Crystal & Symmetry & Case & Theory & Remark & Result \\
\hline
tetragonal Ga$_2$GeS & I$\bar{4}$2d, No. 122 & - & r2SCAN & - & average vibrational frequency of the gallium atoms 162 cm⁻¹; average vibrational frequency of the germanium atoms 191 cm⁻¹; average vibrational frequency of the sulfur atoms 240 cm⁻¹ \\
rhombohedral Cr$_8$Ta$_3$Ti & R3m, No. 160 & - & r2SCAN & - & average QTAIM charge of Ti 1.35 e; average QTAIM charge of Ta 0.67 e; average QTAIM charge of Cr -0.42 e \\
monoclinic PtFe$_3$P$_4$ & Pm, No. 6 & - & r2SCAN & - & Fe 3d orbital occupancy per atom 7.1; centre of gravity of the occupied Fe 3d states with respect to the Fermi energy -2.26 eV; Pt 5d orbital occupancy per atom 8.6; centre of gravity of the occupied Pt 5d states with respect to the Fermi energy -5.18 eV; P 3p orbital occupancy per atom 3.5; centre of gravity of the occupied P 3p states with respect to the Fermi energy -5.43 eV \\
trigonal Np$_2$CaRb$_3$O$_9$ & P$\bar{3}$m1, No. 164 & - & r2SCAN & - & N(E$_F$) with SOC 0.74 per eV per atom \\
hexagonal Cu$_3$Ni$_9$Ge$_4$Si$_2$ & P$\bar{6}$2m, No. 189 & - & r2SCAN & - & G-modulus 68 GPa; Young's modulus of elasticity 182 GPa \\
tetragonal Ag$_2$Sr$_2$TeSeF$_2$ & P4mm, No. 99 & - & r2SCAN shifted to the HSE06 gap & - & ordinary refractive index at 589 nm 2.64; c-axis refractive index at 589 nm 2.54 \\
rhombohedral Ir$_8$Y$_3$Sr & R3m, No. 160 & - & r2SCAN & - & N(E$_F$) with SOC 0.72 per eV per atom \\
Bi2GeS4 & R-3m & - & r2SCAN + SOC & The undoped crystal's own electrons and holes change the coefficient by 10 μV/K or more up to 10¹⁸ per cm³ at 600 K and up to 10¹⁹ at 900 K, and the second set's often at heavier doping and lower temperature too. Those values hang on the gap, and on giving electrons and holes the same relaxation time. r2SCAN usually makes a gap too narrow. HSE06 gives these bands a gap of 0.73 eV & thermoelectric power of the undoped crystal parallel to the a axis at 300 K -361 uV/K; thermoelectric power of the undoped crystal parallel to the a axis at 600 K -143 uV/K; thermoelectric power of the undoped crystal parallel to the a axis at 900 K -84 uV/K; Seebeck coefficient along c at zero doping and T = 300 K 732 uV/K; Seebeck coefficient along c at zero doping and T = 600 K 557 uV/K; Seebeck coefficient along c at zero doping and T = 900 K 469 uV/K \\
(210) monoclinic BiTeO$_3$I surface & P2$_1$/c, No. 14 & top layer Bi, then BiTeO$_2$, from the bulk band edges & r2SCAN+rVV10 & - & surface electron affinity (EA) 2.87 eV \\
amorphous Si38Al33La29 oxynitride with 8% N & - & - & a learned potential & - & density 3.918 g cm⁻³; number density n 72.367 atoms/nm³; mean cationic coordination number 4.994 \\
tetragonal In$_3$CdLiAs$_4$ & P$\bar{4}$m2, No. 115 & - & r2SCAN+rVV10 & - & ΔE$_f$ -0.40 eV/atom \\
monoclinic RhFe$_3$As$_4$ & Pm, No. 6 & - & r2SCAN & metallic, and in good metals electrons carry most of the heat & bulk-to-shear modulus ratio 1.31; compressional wave velocity 4.83 km s⁻¹; transverse sound velocity 2.97 km s⁻¹; Debye sound velocity v$_D$ 3.28 km s⁻¹; Debye temp. 398 K; κ$_L$,min 1.0 W/m-K \\
orthorhombic MgCaSrSbAs & Cmc2$_1$, No. 36 & O$_{As}$ & r2SCAN+rVV10 with HSE06 band edges & - & no-phonon line energy for hole trapping by the defect in charge state 0 1.11 eV; structural relaxation energy after a defect of charge 0 captures a hole 0.42 eV; mean phonon energy ħω for hole capture at q = 0 29 meV; lower limit on the Huang–Rhys factor for hole capture by a center of charge 0 14.6; classical barrier height E$_b$ for nonradiative h⁺ capture at q = 0 0.28 eV; PL peak position for radiative hole capture by the 0 charge state 0.69 eV \\
orthorhombic OsCo$_2$Cr & Cmcm, No. 63 & - & r2SCAN & - & Co–Co nearest-neighbor distance 2.50 Å; nearest-neighbour Co–Os distance 2.54 Å; nearest-neighbour Cr–Co distance 2.55 Å \\
tetragonal CdSiBi$_2$ & I$\bar{4}$2d, No. 122 & uniaxial strain ∥ [100]: +2% & PBEsol & - & volume per atom 33.2 A^3/atom \\
amorphous (Ga$_2$O$_3$)$_{0.176}$(GeO$_2$)$_{0.353}$(WO$_3$)$_{0.235}$(ZnO)$_{0.235}$ & - & - & r2SCAN+rVV10 & a learned potential made the glass & density 5.12 g cm⁻³ \\